With GW (G₀W₀@r2SCAN), we obtain for skutterudite IrSb3 a Z(VBM) of 0.76 and a quasi-particle pole strength at the conduction band bottom of 0.74.
Calculations on Nb5Rh4Cu (P4/mmm) with r2SCAN meta-GGA yield a free-carrier plasma frequency of 5.94 eV, a r.m.s. Fermi speed of 4.93 ×10⁵ m/s, a product of resistivity and mean free path of 7.43 ×10⁻¹⁶ Ω m², a minimum plasma frequency of 4.68 eV, a plasma frequency along the direction where it is highest of 6.48 eV and a product of resistivity and electron mean free path along the most favourable axis of 6.25 ×10⁻¹⁶ Ω m².
Calculations on MnCd3Se4 (P-43m) with HSE06 hybrid DFT yield a calculated minimum direct band gap of 1.85 eV.
Calculations on ScHfIn6 (P4/mmm) with r2SCAN meta-GGA yield an In 5p electron count per atom (filled states) of 2.1 and a centre of gravity of the occupied In 5p states with respect to the Fermi energy of -3.83 eV.
With DD-RSH-CAM, we obtain for F replacing S in HfS2 (Fd-3m) a (1+/0) donor level above the valence band of 1.67 eV and a (1+/0) donor level below the conduction band of 0.00 eV.
With r2SCAN + SOC, we obtain for Ga2FeLa2Ge4 (I4/mmm) an E_MAE of 0.20 meV per magnetic atom.
Calculations on PAt3O4 (P4/nmm) with r2SCAN+rVV10 yield a cell volume per atom of 28.1 Å3/atom.
Calculations on LuCaSeS (R3m) with PET-MAD-S 1.6 (machine-learned potential) yield a cell volume per atom of 22.4 Å3/atom.
With r2SCAN meta-GGA, we obtain for the W3Ta(111) surface (Fm-3m) (terminated by a half-occupied layer of Ta, with W beneath) a work function Φ of 3.94 eV.
With r2SCAN+rVV10, we obtain for Sn2SrSe4 (I222) an E above hull of 116 meV atom⁻¹, a cohesive energy per atom of 3.70 eV atom⁻¹, a ρ of 5.17 g/cc and a SOC-corrected formation energy of -0.888 eV atom⁻¹. When Sn2SrSe4 (orthorhombic) is measured, the density is 5.245 g/cm³ (calculated from X-ray cell).
With r2SCAN meta-GGA, we obtain for Y2Pt3Si (R-3m) a bulk modulus B of 165 GPa.
With r2SCAN+rVV10, we obtain for RbGdSiSe4 (P21) an E above hull of 0.0 meV atom⁻¹, a cohesive energy per atom of 4.40 eV atom⁻¹ and a ρ of 4.85 g/cc.